At the r2SCAN+rVV10 level, amorphous Ta50Bi26Nb24 oxide (remark: a learned potential made the glass) shows a harmonic lattice specific heat C_V at 500 K of 0.354 J/(g K) and a harmonic lattice specific heat C_V at 600 K of 0.366 J/(g K).